DFT results

1. Cu₂SiSe₃ [#44], Cl_Se defect (next to 3 Cu and 1 Si), 1-in-15 replacement: PET-OMat-S (machine-learned potential) substitutional energy 0.10 eV
2. SnZr₅Ge₂ [#69], Ga_Sn defect, 1-in-4 replacement: DFT-r2SCAN substitutional energy 0.39 eV